Calculated properties

P42/nmc ZrO2(101) on Fm-3m Pt(111) was studied in r2SCAN+rVV10 (remark: this method missed its lab check), where its static permittivity of the film's bulk crystal along the normal equals 49.9 and its electronic permittivity of the film's bulk crystal along the normal equals 5.11.
Within r2SCAN+rVV10, P-3m1 Ca(OH)2(0001) on monolayer MoS2 (remark: this method missed its lab check) is found to have a static permittivity of the film's bulk crystal along the normal of 4.34 and an electronic permittivity of the film's bulk crystal along the normal of 2.49.